First-principles data

r²SCAN run on MgV₈O₉ in No. 12 finished: mass per unit volume = 5.46 g/cm^3, cohesive energy (E_coh) = 5.89 eV per atom
vdW-DF3-opt2 run on MgGa₂S₄ (magnesium thiogallate) in No. 82 finished: mass per unit volume = 3.15 g/cm^3, energy above the convex hull of competing phases = 10 meV/atom
GGA-PBE run on L12 YPd3 in Pm-3m finished: mass per unit volume = 9.63 g/cm^3, energy above the convex hull of competing phases = -163 meV/atom, cohesive energy (E_coh) = 4.69 eV per atom, density of states at the Fermi level = 0.44 per eV per atom
r²SCAN run on Rh₃Be₄ in No. 166 finished: mass per unit volume = 7.85 g/cm^3, energy above the convex hull of competing phases = 157 meV/atom, cohesive energy (E_coh) = 4.99 eV per atom, density of states at the Fermi level = 0.36 per eV per atom
GGA-PBEsol run on Pb₃B₄O₆F₆ in No. 1 finished: mass per unit volume = 6.24 g/cm^3
r²SCAN run on Na₃CuTe₂ in No. 72 finished: mass per unit volume = 3.46 g/cm^3, cohesive energy (E_coh) = 2.73 eV per atom
r²SCAN+rVV10 run on TlGeCl₃ in No. 161 finished: mass per unit volume = 4.51 g/cm^3, cohesive energy (E_coh) = 3.14 eV per atom
r²SCAN run on NaAgTe in No. 62 finished: mass per unit volume = 5.67 g/cm^3, energy above the convex hull of competing phases = -39 meV/atom, cohesive energy (E_coh) = 2.73 eV per atom
r²SCAN run on Rb2WBr6Cl in I41/amd finished: mass per unit volume = 4.00 g/cm^3, energy above the convex hull of competing phases = 58 meV/atom, cohesive energy (E_coh) = 3.04 eV per atom
GGA-PBE run on BeTi₂O₄ in No. 227 finished: mass per unit volume = 4.27 g/cm^3, energy above the convex hull of competing phases = 67 meV/atom, cohesive energy (E_coh) = 6.60 eV per atom, density of states at the Fermi level = 0.50 per eV per atom
r²SCAN run on NaCaSb in No. 62 finished: mass per unit volume = 3.52 g/cm^3, energy above the convex hull of competing phases = -31 meV/atom, cohesive energy (E_coh) = 2.87 eV per atom
r²SCAN run on Ca₃Bi₂Ti₃O₁₂ in No. 230 finished: mass per unit volume = 5.15 g/cm^3, energy above the convex hull of competing phases = 75 meV/atom, cohesive energy (E_coh) = 5.78 eV per atom
r²SCAN run on Ba5Mg30P7 in P4/mmm finished: mass per unit volume = 2.64 g/cm^3, energy above the convex hull of competing phases = 72 meV/atom, cohesive energy (E_coh) = 2.45 eV per atom, density of states at the Fermi level = 0.30 per eV per atom
r²SCAN run on LiBePO₄ (lithium beryllium phosphate) in No. 33 finished: mass per unit volume = 2.72 g/cm^3, energy above the convex hull of competing phases = 35 meV/atom, cohesive energy (E_coh) = 5.54 eV per atom
r²SCAN+rVV10 run on HoInS₃ in No. 155 finished: mass per unit volume = 5.33 g/cm^3, energy above the convex hull of competing phases = 61 meV/atom
r²SCAN+rVV10 run on double perovskite Cs2NaScCl6 in Fm-3m finished: mass per unit volume = 3.23 g/cm^3, energy above the convex hull of competing phases = -29 meV/atom, cohesive energy (E_coh) = 3.94 eV per atom